Computed values

Q: What does DFT-r2SCAN give for La<sub>2</sub>CuPtO<sub>6</sub> (C2/m, No. 12)?
A: The ΔE<sub>f</sub> is -2.25 eV atom⁻¹.

Q: What does DFT-r2SCAN give for Y<sub>2</sub>RuPd (Fm-3m, No. 225)?
A: The shortest Y–Pd distance is 2.98 Å and the shortest Y–Ru distance is 2.98 Å.

Q: What does DFT (LDA) give for HfMo2S8 (C2/m)?
A: The density of states within about 0.4 eV of the Fermi energy is 0.259 states/eV per atom.

Q: What does r²SCAN+rVV10 with HSE06 band edges give for a BiOBr(001)/LaLuO<sub>3</sub>(100) junction?
A: The ΔE<sub>v</sub> (BiOBr relative to LaLuO<sub>3</sub>) is -1.24 eV and the ΔE<sub>c</sub> (BiOBr relative to LaLuO<sub>3</sub>) is -5.00 eV.

Task: estimate the r²SCAN with HSE06 band edges result for an Al dopant on a Zr site (Al<sub>Zr</sub>) in orthorhombic-I zirconia.
Answer: no-phonon line energy for electron trapping by the defect in charge state 0 4.28 eV, average phonon energy ⟨ħω⟩ for electron trapping at a defect of charge 0 59 meV and luminescence peak if a centre of charge 0 captures an electron radiatively 3.34 eV

Task: estimate the r²SCAN+rVV10 result for C<sub>5</sub>H<sub>10</sub>N<sub>2</sub>O (Cc, No. 9).
Answer: hole effective mass along c 1.6 m_e and effective mass of holes normal to the (100) plane 19 m_e

Q: What does DFT-r2SCAN give for Y<sub>6</sub>RhSn<sub>2</sub> (P-62m, No. 189)?
A: The asymptotic Curie temperature is 231 K.

Task: estimate the r²SCAN+rVV10 result for amorphous hafnium silicon magnesium titanium oxide (Si/(Hf+Si+Mg+Ti) = 0.28, Mg/(Hf+Si+Mg+Ti) = 0.18, Ti/(Hf+Si+Mg+Ti) = 0.09) (remark: a learned potential made the glass).
Answer: harmonic specific heat at 500 K 0.478 J/g·K and harmonic specific heat at 600 K 0.499 J/g·K

Q: What does DFT-r2SCAN give for Sc<sub>2</sub>NiCu<sub>3</sub> (R-3m, No. 166)?
A: The 11 component of the elastic stiffness tensor in Voigt notation is 190 GPa, the 12 component of the elastic stiffness tensor in Voigt notation is 101 GPa, the 13 component of the elastic stiffness tensor in Voigt notation is 84.7 GPa, the 33 component of the elastic stiffness tensor in Voigt notation is 221 GPa, the 44 component of the elastic stiffness tensor in Voigt notation is 62.5 GPa and the 14 component of the elastic stiffness tensor in Voigt notation is 9.9 GPa.

Q: What does DFT-r2SCAN give for La<sub>3</sub>Pt<sub>2</sub>Al<sub>9</sub> (Immm, No. 71)?
A: The density of states at the Fermi level is 0.39 per eV per atom.

Task: estimate the DFT-r2SCAN result for HfTi2Ni3PdAs4 (Pm) (at 300 K).
Answer: median phonon mean free path for heat conduction 57 nm, median v<sub>g</sub> (heat carriers) 2.6 km/s and median lifetime of heat-carrying phonons 17 ps

Q: What does DFT-r2SCAN give for Ag<sub>5</sub>Zn (Cm, No. 8)?
A: The shortest Ag–Zn distance is 2.78 Å and the smallest silver–silver separation d<sub>min</sub> is 2.83 Å.

Q: What does r²SCAN+U give for NiIrSbO<sub>6</sub> (P4<sub>2</sub>nm, No. 102) (at 600 K)?
A: The cubic anharmonic force as a percentage of the harmonic force at classical thermal displacements is 18, the four-phonon scattering as a percentage of all scattering of heat-carrying phonons is 6 and the wave-like tunneling share of κ<sub>L</sub> in percent is 4.

Q: What does DFT-r2SCAN give for Mg<sub>2</sub>Ag<sub>5</sub>Ga<sub>4</sub> (Immm, No. 71)?
A: The atomic volume is 18.7 Å³ per atom.

Task: estimate the r²SCAN + spin-orbit coupling result for CaBiO<sub>3</sub> (P2<sub>1</sub>/c, No. 14) (remark: The undoped crystal's own electrons and holes change the coefficient by 10 μV/K or more up to 10¹⁹ per cm³ at 900 K, and the second set's often at heavier doping and lower temperature too. Those values hang on the gap, and on giving electrons and holes the same relaxation time. r2SCAN usually makes a gap too narrow. HSE06 gives these bands a gap of 1.44 eV).
Answer: number density of carriers of each sign without doping at 600 K 1.9e+16 per cm³ and number density of carriers of each sign without doping at 900 K 7.4e+17 per cm³

Q: What does DFT-r2SCAN give for Rb<sub>3</sub>Ho(AsO<sub>4</sub>)<sub>2</sub> (P-3m1, No. 164)?
A: The electron effective mass in the ab plane is 0.43 m_e and the electron effective mass m<sub>e</sub>* along the c direction is 0.48 m_e.